Computed values

We ran r2SCAN+rVV10 on GaSe2 [P1] and found that its energy above the ground-state hull is 118 meV atom⁻¹, its atomization energy per atom is 3.27 eV atom⁻¹ and its density ρ is 4.97 g/cm³.
When CsUTaO6 [Imma] is calculated with r²SCAN, the energy above the ground-state hull is 0.0 meV atom⁻¹, the atomization energy per atom is 6.55 eV atom⁻¹, the density ρ is 6.83 g/cm³ and the SOC-corrected formation energy is -3.122 eV atom⁻¹.
We ran r²SCAN on GdAl3(BO3)4 [C2] and found that its energy above the ground-state hull is 0.0 meV atom⁻¹, its atomization energy per atom is 6.75 eV atom⁻¹ and its density ρ is 4.33 g/cm³.
We ran r2SCAN+rVV10 on BaScPt [P4/nmm] and found that its energy above the ground-state hull is 56 meV atom⁻¹, its atomization energy per atom is 5.00 eV atom⁻¹, its density ρ is 6.81 g/cm³ and its SOC-corrected formation energy is -0.803 eV atom⁻¹.
When Sr2VF6 [P21/c] is calculated with r2SCAN+U, the energy above the ground-state hull is 67 meV atom⁻¹ and the density ρ is 4.17 g/cm³.
When α-ruthenium tetraphosphide is calculated with r²SCAN, the energy above the ground-state hull is 17 meV atom⁻¹, the atomization energy per atom is 4.48 eV atom⁻¹ and the density ρ is 4.82 g/cm³. Experiment gives it a density of 4.86 g/cm³ (r (CdP4 type), 298 K, X-ray density).
We ran r²SCAN on PbCrPa2O8 [Cmmm] and found that its energy above the ground-state hull is 185 meV atom⁻¹, its atomization energy per atom is 6.34 eV atom⁻¹, its density ρ is 8.31 g/cm³ and its SOC-corrected formation energy is -2.849 eV atom⁻¹.
We ran r²SCAN on NpTaO4 [P2/c] and found that its energy above the ground-state hull is 0.0 meV atom⁻¹, its atomization energy per atom is 7.32 eV atom⁻¹, its density ρ is 10.01 g/cm³ and its SOC-corrected formation energy is -3.330 eV atom⁻¹.
We ran r2SCAN+rVV10 on Cs2ZnHfS4 [Fddd] and found that its energy above the ground-state hull is 60 meV atom⁻¹, its atomization energy per atom is 4.30 eV atom⁻¹, its density ρ is 4.16 g/cm³ and its SOC-corrected formation energy is -1.521 eV atom⁻¹.
We ran r²SCAN on Tl2CaF8 [C2/m] and found that its energy above the ground-state hull is 31 meV atom⁻¹, its atomization energy per atom is 3.79 eV atom⁻¹, its density ρ is 5.86 g/cm³ and its SOC-corrected formation energy is -2.561 eV atom⁻¹.
We ran r²SCAN on LiAg2PS4 [I-4] and found that its energy above the ground-state hull is 9 meV atom⁻¹, its atomization energy per atom is 3.35 eV atom⁻¹ and its density ρ is 3.82 g/cm³.
We ran r2SCAN+rVV10 on CdAl2Br6Cl2 [P-3] and found that its energy above the ground-state hull is 50 meV atom⁻¹, its atomization energy per atom is 3.14 eV atom⁻¹ and its density ρ is 3.40 g/cm³.
We ran r2SCAN+rVV10 on Ca2P2Se6 [R-3] and found that its energy above the ground-state hull is 47 meV atom⁻¹, its atomization energy per atom is 3.79 eV atom⁻¹ and its density ρ is 3.82 g/cm³.
We ran r2SCAN+rVV10 on RbHgPdBr5 [C2/c] and found that its energy above the ground-state hull is 73 meV atom⁻¹, its atomization energy per atom is 2.49 eV atom⁻¹, its density ρ is 5.06 g/cm³ and its SOC-corrected formation energy is -0.809 eV atom⁻¹.
When AgGaCr2O8 [P-3] is calculated with r²SCAN, the energy above the ground-state hull is 22 meV atom⁻¹, the atomization energy per atom is 4.56 eV atom⁻¹ and the density ρ is 4.23 g/cm³.
We ran r2SCAN+U on La3YCu2O8 [P4mm] and found that its energy above the ground-state hull is 18 meV atom⁻¹ and its density ρ is 6.51 g/cm³.
We ran r²SCAN on K2SrPbF8 [P2/m] and found that its energy above the ground-state hull is 54 meV atom⁻¹, its atomization energy per atom is 4.08 eV atom⁻¹, its density ρ is 4.45 g/cm³ and its SOC-corrected formation energy is -2.946 eV atom⁻¹.
We ran r²SCAN on PrNd2Pm3N6 [C2/m] (remark: 4f levels left out) and found that its energy above the ground-state hull is 1 meV atom⁻¹ and its density ρ is 7.73 g/cm³.
We ran r²SCAN on Sr3ZrSi2O9 [P21/c] and found that its energy above the ground-state hull is 0.0 meV atom⁻¹, its atomization energy per atom is 6.44 eV atom⁻¹ and its density ρ is 4.27 g/cm³.
When FeCrF6 [R-3] is calculated with r2SCAN+U, the energy above the ground-state hull is 3 meV atom⁻¹ and the density ρ is 3.82 g/cm³.
We ran r2SCAN+U on CaLa3Mn4O10 [Pc] and found that its energy above the ground-state hull is 35 meV atom⁻¹ and its density ρ is 5.53 g/cm³.
We ran r²SCAN on LaY2N3 [C2/m] and found that its energy above the ground-state hull is 50 meV atom⁻¹, its atomization energy per atom is 6.19 eV atom⁻¹ and its density ρ is 6.22 g/cm³.
When K3Sm2AcTe6 [C2/m] is calculated with r2SCAN+rVV10 (remark: 4f levels left out), the energy above the ground-state hull is 7 meV atom⁻¹, the density ρ is 5.19 g/cm³ and the SOC-corrected formation energy is -1.678 eV atom⁻¹.
We ran r²SCAN on zinc cadmium selenocyanate [I-4] and found that its energy above the ground-state hull is 346 meV atom⁻¹, its atomization energy per atom is 4.34 eV atom⁻¹ and its density ρ is 3.21 g/cm³. In experiments on it, the density is 3.338 g/cm³ (tetragonal, single crystal, X-ray density).
When C23H14O [P-1] is calculated with r2SCAN+rVV10, the energy above the ground-state hull is 164 meV atom⁻¹, the atomization energy per atom is 5.62 eV atom⁻¹ and the density ρ is 1.45 g/cm³.
When C14H10N6 [P-1] is calculated with r2SCAN+rVV10, the energy above the ground-state hull is 279 meV atom⁻¹, the atomization energy per atom is 5.23 eV atom⁻¹ and the density ρ is 1.49 g/cm³.
When BiMg2MnO6 [Cmcm] is calculated with r2SCAN+U, the energy above the ground-state hull is 135 meV atom⁻¹, the density ρ is 5.20 g/cm³ and the SOC-corrected formation energy is -2.001 eV atom⁻¹.
When PS3F [Pc] is calculated with r2SCAN+rVV10, the energy above the ground-state hull is 79 meV atom⁻¹, the atomization energy per atom is 3.47 eV atom⁻¹ and the density ρ is 2.17 g/cm³.
We ran r²SCAN on Ra3MgNb2O9 [P-3m1] and found that its energy above the ground-state hull is 0.0 meV atom⁻¹, its atomization energy per atom is 6.09 eV atom⁻¹, its density ρ is 7.98 g/cm³ and its SOC-corrected formation energy is -3.116 eV atom⁻¹.
We ran r²SCAN on CsCaH2F [P4/mmm] and found that its energy above the ground-state hull is 6 meV atom⁻¹, its atomization energy per atom is 3.25 eV atom⁻¹ and its density ρ is 3.39 g/cm³.
We ran r²SCAN on RbPdU2S4 [Cmcm] and found that its energy above the ground-state hull is 12 meV atom⁻¹, its atomization energy per atom is 5.06 eV atom⁻¹, its density ρ is 6.75 g/cm³ and its SOC-corrected formation energy is -1.597 eV atom⁻¹.
When CeSbBr6 [C2/m] is calculated with r2SCAN+rVV10, the energy above the ground-state hull is 82 meV atom⁻¹, the atomization energy per atom is 3.35 eV atom⁻¹, the density ρ is 4.43 g/cm³ and the SOC-corrected formation energy is -1.334 eV atom⁻¹.